DFT results

compound & space group & method & remark & result \\
\hline
tetragonal O3Re & P4/mmm & DFT-r2SCAN & - & unit cell volume 52.57 Å³; number of formula units Z 1 \\
rock-salt SeY & Fm-3m & DFT-PBEsol & - & unit-cell volume (Z = 4) 184.4 Å³ \\
tetragonal CoMnNi & I4mm & DFT-PBEsol & doubtful & unit cell volume (Z = 2) 60.80 Å³; volume per atom 10.13 Å³ \\
trigonal Mg2NiO3 & P-3m1 & DFT-r2SCAN & - & conventional cell volume 55.23 Å³; number of formula units Z 1 \\
Re2Cr & P-3m1 & DFT-PBE & - & conventional cell volume 42.28 Å³; number of formula units Z 1 \\
rhombohedral AsIMg2 & R3m & DFT-PBEsol & - & cell volume (hexagonal axes, Z = 3) 374.6 Å³ \\
CaNb2CN2 & P63/mmc & DFT-r2SCAN & - & unit cell volume (12 atoms) 142.0 Å³ \\
KMgBi & P4/nmm & r2SCAN+rVV10 & - & volume of the conventional unit cell (Z = 2) 197.9 Å³ \\
MgHfIrGa & F-43m & PET-OMAD-S (machine-learned potential) & - & unit cell volume 257.9 Å³; number of formula units Z 4 \\
trigonal AgCo3Ir2 & P3m1 & DFT-PBEsol & - & unit cell volume (6 atoms) 77.66 Å³; volume per atom 12.94 Å³ \\
tetragonal GdO8P2Tl & I-4m2 & DFT-r2SCAN & - & unit cell volume 293.5 Å³; number of atoms in the cell 24; volume per atom 12.23 Å³ \\
rhombohedral GaInS6Zn3 & R3m & DFT-PBEsol & - & cell volume (hexagonal axes) 664.6 Å³; number of atoms in the cell 33 \\
monoclinic As2BeIn2P2Sn & C2 & DFT-r2SCAN & - & unit cell volume 382.8 Å³; number of atoms in the cell 16 \\
Li8Se3O & Pm-3m & RPBE & - & volume of the unit cell (12 atoms) 192.4 Å³ \\
hexagonal CaSb & P6_3/mmc & DFT-HSE06 & - & conventional cell volume 130.3 Å³; number of formula units Z 2 \\
tetragonal GaO6Sr2Ta & I4/m & DFT-PBE & - & unit cell volume (Z = 2) 253.4 Å³ \\